r2SCAN+D4 gives monoclinic Cl₂OSe (P2₁) a cell volume (8 atoms) of 208.4 Å³.
GGA-PBEsol predicts that trigonal CdMnTe₂ (P3̄m1) has a cell volume of 99.90 Å³ and a number of formula units Z of 1.
OFR2 predicts that Ag2La4HgSn (Pmmm) has a cell volume (8 atoms) of 223.7 Å³.
GGA-PBE gives monoclinic As₅Ga₂In₄P (C2) a cell volume of 656.0 Å³ and a number of formula units Z of 2.
r2SCAN+rVV10 gives Nd2Pt2O7 (Fd-3m) a cell volume (88 atoms) of 1125 Å³.
DFT-LDA predicts that In4NAs3 (Amm2) has a cell volume of 382.5 Å³, a number of atoms in the cell of 16 and a volume per atom of 23.90 Å³.
GGA-PBEsol gives monoclinic AlGaO₃ (Cm) a cell volume of 200.0 Å³ and a number of atoms in the cell of 20.
GGA-PBE gives cubic BaIr₂ (Fd3̄m) a cell volume of 494.6 Å³ and a number of formula units Z of 8.
HSE gives rhombohedral germanium monoselenide (R3m) a cell volume (hexagonal axes) of 140.1 Å³, a number of formula units Z of 3 and a volume per atom of 23.35 Å³.
r2SCAN+rVV10 gives orthorhombic aluminium niobate (Pbcn) a cell volume of 239.5 Å³, a number of atoms in the cell of 24 and a volume per atom of 9.979 Å³.
GGA-PBE predicts that trigonal GeMgNP (P3m1) has a cell volume of 69.19 Å³ and a number of formula units Z of 1.
GGA-PBEsol gives orthorhombic Co₂CuPtTi₂W₂ (Fmmm) a cell volume of 429.5 Å³, a number of formula units Z of 4 and a volume per atom of 13.42 Å³.
HSE predicts that orthorhombic AsCo₂Ni₂P (Imma) has a cell volume of 273.5 Å³ and a number of formula units Z of 4.
PBEsol+D3 predicts that rhombohedral K₂MgP₂Rb₂ (R3̄m) has a cell volume (hexagonal axes) of 772.4 Å³ and a number of formula units Z of 3.
GGA-PBEsol gives orthorhombic MoSi₆W₂ (C222) a cell volume (18 atoms) of 239.9 Å³ and a volume per atom of 13.33 Å³.
MACE-MPA-0 (machine-learned potential) gives Pb3TiO5 (I4/mcm) a cell volume (Z = 4) of 588.2 Å³ and a volume per atom of 16.34 Å³.